We ran r²SCAN on orthorhombic BaHf2VN5 (Immm) and found that its unit-cell volume is 224.1 Å³ and its number of atoms in the cell is 18. We ran r2SCAN+rVV10 on rhombohedral LiGeBr3 (R-3) and found that its unit-cell volume (hexagonal axes, 30 atoms) is 796.2 Å³. We ran r²SCAN on tetragonal WCu (P4/nmm) and found that its unit-cell volume (4 atoms) is 54.96 Å³. We ran AM05 on tetragonal TiNbMoAl (P4mm) and found that its unit-cell volume is 64.25 Å³, its number of formula units Z is 1 and its volume per atom is 16.06 Å³. We ran PET-OMat-S (machine-learned potential) on hexagonal Sr3GaN3 (P63/m) and found that its unit-cell volume (Z = 2) is 274.5 Å³. We ran PET-OMat-S (machine-learned potential) on cubic NbRh4Al (F-43m) and found that its unit-cell volume is 373.1 Å³, its number of formula units Z is 4 and its volume per atom is 15.55 Å³. We ran MACE-MPA-0 (machine-learned potential) on hexagonal La2YScO6 (P-6m2) and found that its unit-cell volume (10 atoms) is 199.5 Å³. We ran r²SCAN on tetragonal Y2Ni3ZnGe4 (P-4m2) and found that its unit-cell volume (10 atoms) is 162.2 Å³ and its volume per atom is 16.22 Å³. We ran PET-MAD-S 1.6+D3(BJ) (machine-learned potential) on WS2 (P63/mmc) and found that its unit-cell volume is 107.8 Å³ and its number of formula units Z is 2. When orthorhombic HfAuZn2 (Immm) is calculated with HSE06, the unit-cell volume (8 atoms) is 132.1 Å³. When tetragonal WCo2Zn (P4/mmm) is calculated with rMS-RPBEl, the unit-cell volume is 48.71 Å³, the number of formula units Z is 1 and the volume per atom is 12.18 Å³. We ran r²SCAN on orthorhombic VFe4Ni3 (Immm) and found that its unit-cell volume is 185.0 Å³ and its number of formula units Z is 2. When trigonal InGeTe3 (P-31m) is calculated with rVV10, the unit-cell volume (10 atoms) is 340.5 Å³. We ran r²SCAN on orthorhombic Rb2InBi (Cmcm) and found that its unit-cell volume is 671.2 Å³ and its number of atoms in the cell is 16. When monoclinic HfZr3N4 (C2/m) is calculated with r²SCAN, the unit-cell volume is 190.8 Å³, the number of formula units Z is 2 and the volume per atom is 11.93 Å³. When tetragonal FeCo4In5 (P4/mmm) is calculated with r²SCAN, the unit-cell volume (Z = 1) is 155.6 Å³.